r2SCAN meta-GGA gives AgMgZnF₆ (space group C2/c, no. 15) an RMS atomic displacement (Zn, a axis, 298 K) of 0.089 Å, a b-axis RMS displacement of Zn at 298 K of 0.089 Å, an rms vibrational amplitude of zinc in the c direction at 298 K of 0.112 Å, an RMS atomic displacement (F, a axis, 298 K) of 0.110 Å, a b-axis RMS displacement of F at 298 K of 0.112 Å and an rms vibrational amplitude of fluorine in the c direction at 298 K of 0.121 Å.

r2SCAN meta-GGA predicts that KSeO₂Cl (space group P2₁/m, no. 11) has an electron mass parallel to the a-axis of 0.21 m_0 and an electron effective mass along [010] of 4.6 m_0.

r2SCAN meta-GGA gives Ca₂Pd₃AuSn₄ (space group P4̄m2, no. 115) a calculated band-gap energy of 0.00 eV.

DFT-LDA predicts that Np2Pt2In (space group P4/mbm) (remark: not the ground state) has a cell volume per atom of 20.7 A^3/atom.

r2SCAN + SOC predicts that Ba₃Sc₄O₉ (space group R3̄m, no. 166) has a valence-band spin splitting Δ_v of 0.00 meV, a valence-band linear Rashba/Dresselhaus spin-splitting coefficient of 0.00 eV Å, a SOC-induced conduction-band spin splitting of 0.00 meV and a conduction band spin splitting parameter α_c of 0.00 eV Å.

r2SCAN meta-GGA predicts that ErHg2 (space group P6/mmm) has an absorption cross section per unit volume of a small sphere in water from 400 to 700 nm of 19 μm²/μm³ and an absorption cross section per unit volume of a small sphere in water from 700 to 1350 nm of 5.7 μm²/μm³.

r2SCAN meta-GGA gives KPt₂Pb₂ (space group C2/m, no. 12) a calculated band-gap energy of 0.00 eV.

r2SCAN+U predicts that Sr2MnTaO6 (space group C2/m) has a cell volume per atom of 12.5 A^3/atom.